When orthorhombic NbGd$_3$O$_7$ in #20 ([010]–[100] shear strain: +3%) is calculated with r2SCAN, the theoretical band gap is 2.97 eV.
We ran r2SCAN on monoclinic dibarium trisilicate (Ba$_2$Si$_3$O$_8$) in #14 and found that its shear modulus is 34 GPa and its Young's modulus is 87 GPa.
When Si$_{Ga}$ in hexagonal BiGa$_2$Au$_9$ in #191 (site fraction 1/6) is calculated with r2SCAN, the substitution energy is 0.82 eV.
When orthorhombic La$_4$O$_4$SeS$_2$ in #38 (evaluated at temperature T = 300 K) is calculated with r2SCAN, the median speed (heat carriers along the best direction) is 1.8 km/s and the median lifetime (heat carriers along the best direction) is 11 ps.
We ran r2SCAN on orthorhombic PtIrNbTa in #47 and found that its theoretical band gap with spin-orbit coupling is 0.00 eV.
When orthorhombic Sb$_2$Te$_2$S in #62 is calculated with r2SCAN shifted to the HSE06 gap+SOC, the refractive index at long wavelengths is 6.97, the electronic permittivity is 48.5, the refractive index at 589 nm is 3.65, the birefringence at long wavelengths is 6.278, the birefringence at 589 nm is 3.070 and the onset of direct absorption at 1 per μm is 0.43 eV.
We ran r2SCAN on tetragonal Ga$_4$PdRh$_3$Ca$_2$ in #115 and found that its plasma frequency is 4.11 eV, its rms Fermi velocity is 5.60 ×10⁵ m/s, its resistivity times mean free path is 17.1 ×10⁻¹⁶ Ω m², its lowest plasma frequency is 3.34 eV, its highest plasma frequency is 4.45 eV and its resistivity times mean free path along best axis is 14.7 ×10⁻¹⁶ Ω m².
When n-type conduction in monoclinic AgLaBaO$_3$ in #11 is calculated with r2SCAN+SOC, the Seebeck coefficient at 900 K (doping 1e+18 per cm³) is -716 μV/K, the Seebeck coefficient at 900 K (doping 1e+19 per cm³) is -518 μV/K, the Seebeck coefficient at 900 K (doping 1e+20 per cm³) is -325 μV/K and the Seebeck coefficient at 900 K (doping 1e+21 per cm³) is -152 μV/K.